Calculated properties

DFT-HSE06 gives Sr2CuGa (R3m) a lowest zone-center optical phonon frequency (negative if imaginary) of 71.97 1/cm.

DFT-PBEsol gives LuIn2GaO6 (P-6m2) a lowest zone-center optical phonon frequency (negative if imaginary) of 56.29 1/cm, an orientationally averaged electronic relative permittivity εr,∞ of 4.769 and a long-wavelength index of refraction (isotropic average) of 2.184.

MACE-MPA-0 (machine-learned potential) predicts that tetragonal Ca1 Ir1 Pt1 Si2 (I-4m2, #119) has a lowest zone-center optical phonon frequency (negative if imaginary) of 86.29 1/cm.

DFT-HSE06 gives trigonal Cl6 In1 Pb1 Sc1 (P312, #149) (lattice fixed to that of ScInPbBr6) a lowest zone-center optical phonon frequency (negative if imaginary) of -31.89 1/cm.

DFT-PBEsol predicts that Cs2MgH4 (I4/mmm) has a lowest zone-center optical phonon frequency (negative if imaginary) of 62.57 1/cm, an orientationally averaged electronic relative permittivity εr,∞ of 3.852, a long-wavelength index of refraction (isotropic average) of 1.963 and a birefringence Δn (ne − no) of -0.073.

DFT-HSE06 predicts that CsSn4Bi3 (P4/mmm) has a lowest zone-center optical phonon frequency (negative if imaginary) of 25.31 1/cm.

r²SCAN+D3(BJ) gives 2H-TaSe2 (P63/mmc) (+1.6% uniaxial strain along [1-100], other dimensions held) a lowest zone-center optical phonon frequency (negative if imaginary) of 16.71 1/cm.

PET-OMat-S (machine-learned potential) gives tetragonal Co2 Ga1 Sc3 (P4/mmm, #123) (under uniaxial strain of -3.6% in the [001] direction, other dimensions fixed) a lowest zone-center optical phonon frequency (negative if imaginary) of 99.91 1/cm.

PBEsol+D3(BJ) gives wurtzite zinc telluride a lowest zone-center optical phonon frequency (negative if imaginary) of 31.27 1/cm.

DFT-PBEsol predicts that rhombohedral ordered Ga0.5Al0.5N (R-3m, #166) has a lowest zone-center optical phonon frequency (negative if imaginary) of 195.6 1/cm, an average lattice thermal conductivity at 300 K of 18.36 W m-1 K-1, a c-axis phonon thermal conductivity κph at T = 300 K of 18.56 W m-1 K-1 and an isotropic average of the lattice thermal conductivity tensor at 300 K in the absence of isotopic disorder of 18.48 W m-1 K-1.

PET-OMAD-S (machine-learned potential) gives rhombohedral In2 O6 Zn3 (R3m, #160) ((0001) in-plane biaxial strain of +3%, no out-of-plane cell relaxation) a lowest zone-center optical phonon frequency (negative if imaginary) of 54.76 1/cm.

DFT-r2SCAN predicts that Al2NP (R3m) has a lowest zone-center optical phonon frequency (negative if imaginary) of 160.0 1/cm.

PET-MAD-S 1.6 (machine-learned potential) gives Ag2HgGeSe2Te2 (Fmm2) (+1.5% uniaxial strain along [100]) a lowest zone-center optical phonon frequency (negative if imaginary) of 17.21 1/cm.

DFT-PBEsol gives scheelite-type calcium molybdate (I41/a, #88) ((110) in-plane biaxial strain of +3%, no out-of-plane cell relaxation) a lowest zone-center optical phonon frequency (negative if imaginary) of 101.7 1/cm, an orientationally averaged electronic relative permittivity εr,∞ of 3.892 and a long-wavelength index of refraction (isotropic average) of 1.973. When unstrained CaMoO4 (powellite, I41/a) is measured, the refractive index is 1.97 (at 589 nm, single listed index).

MACE-MPA-0 (machine-learned potential) gives triclinic In2 Mg1 Se6 Zn2 (P1, #1) (-1% equibiaxial strain in (100)) a lowest zone-center optical phonon frequency (negative if imaginary) of 44.59 1/cm.

MACE-MPA-0 (machine-learned potential) gives Co6N (P-31m) a lowest zone-center optical phonon frequency (negative if imaginary) of 134.5 1/cm.

DFT-PBEsol predicts that rhombohedral Hf2 O1 Se1 (R3m, #160) has a lowest zone-center optical phonon frequency (negative if imaginary) of 93.59 1/cm.

vdW-DF2 predicts that cubic Al1 Mn1 Rh2 (Fm-3m, #225) has a lowest zone-center optical phonon frequency (negative if imaginary) of 172.4 1/cm.

DFT-PBEsol gives rhombohedral Al3 Ga2 P1 Sb4 (R3m, #160) (strained +4.5% in shear between [0001] and [11-20]) a lowest zone-center optical phonon frequency (negative if imaginary) of 34.76 1/cm.

MACE-MPA-0+D3(BJ) (machine-learned potential) predicts that rhombohedral ordered InP0.5Sb0.5 (R3m, #160) has a lowest zone-center optical phonon frequency (negative if imaginary) of 25.83 1/cm.

DFT-HSE06 predicts that hexagonal Ag1 Au1 Cs2 Te2 (P-6m2, #187) has a lowest zone-center optical phonon frequency (negative if imaginary) of 28.81 1/cm.

MACE-MPA-0 (machine-learned potential) predicts that tetragonal Ga1 Li1 S4 Zn2 (I-42m, #121) has a lowest zone-center optical phonon frequency (negative if imaginary) of 97.00 1/cm.

DFT-r2SCAN predicts that rhombohedral silver aluminum diselenide (R-3m, #166) has a lowest zone-center optical phonon frequency (negative if imaginary) of 50.22 1/cm, an orientationally averaged electronic relative permittivity εr,∞ of 7.056 and a long-wavelength index of refraction (isotropic average) of 2.656. In experiments on AgAlSe2 (chalcopyrite, I-42d), the refractive index is 2.47.

r²SCAN+rVV10 gives trigonal Mo2 S2 Se1 Te1 (P3m1, #156) a lowest zone-center optical phonon frequency (negative if imaginary) of 24.36 1/cm.